At the r²SCAN level, Tl9GaTi3O12 (P21) shows a unit cell volume of 999.5 Å³ and a number of atoms in the cell of 50.

According to LDA, PbCdTe2 (P-6m2) has a cell volume (Z = 2) of 301.7 Å³ and a volume per atom of 37.71 Å³.

At the r²SCAN level, intermetallic WNi6In (P4/mmm) shows a unit cell volume (Z = 1) of 96.77 Å³.

At the optB88-vdW level, hcp Hf (P63/mmc) shows a unit-cell volume of 44.78 Å³, a number of atoms in the cell of 2 and a volume per atom of 22.39 Å³.

At the GGA-PBEsol level, SnZn5SeTe5 (Cm) shows a volume of the unit cell of 666.9 Å³ and a number of atoms in the cell of 24.

At the GGA-PBEsol level, SrPd2Tl2 (I4/mmm) shows a unit cell volume (Z = 2) of 245.6 Å³.

At the r²SCAN level, PbRuO3 (lead ruthenium oxide) (Pm-3m) (remark: doubtful) shows a cell volume (5 atoms) of 62.22 Å³.

At the GGA-PBE level, nickel (Fm-3m) shows a unit-cell volume of 43.51 Å³, a number of atoms in the cell of 4 and a volume per atom of 10.88 Å³.

According to GGA-PBEsol, ordered In0.6Ga0.4N (R3m) has a volume of the unit cell (hexagonal axes) of 414.7 Å³ and a number of atoms in the cell of 30.

At the PBE+U level, Mn3Ga2VO8 (C2/m) shows a cell volume V of 320.6 Å³ and a number of atoms in the cell of 28.

According to LDA, Ca2SeF2 (I4/mmm) has a unit cell volume (10 atoms) of 165.1 Å³.

At the GGA-PBEsol level, intermetallic SrCaIn2Sn8 (C2/m) shows a unit cell volume of 662.4 Å³ and a number of formula units Z of 2.

According to GGA-PBEsol, intermetallic MgScNi (I4mm) has a unit cell volume (Z = 2) of 105.3 Å³.

According to r2SCAN+rVV10, Tl5Cd2Te5 (C2/m) has a unit cell volume (24 atoms) of 814.1 Å³.

According to TPSS, SnSiO4 (P-421m) has a volume of the unit cell of 120.1 Å³, a number of formula units Z of 2 and a volume per atom of 10.01 Å³.

According to r²SCAN, Cs2NiPo2 (Immm) has a volume of the unit cell of 401.0 Å³ and a number of formula units Z of 2.